First-principles data

crystal & space group & theory & result \\
\hline
MnNi₃ intermetallic & No. 194 & r²SCAN & E_above_hull 32 meV/atom; crystal binding energy relative to isolated atoms 4.47 eV/atom; DOS at EF 0.65 per eV per atom; unrenormalised electronic heat capacity coefficient 6.08 mJ/(mol K²); ρ 8.54 g/cm^3 \\
NbNiSi2 & P4/nmm & PBEsol+DMFT & Sommerfeld coefficient γ 11.852 mJ/(mol K²) \\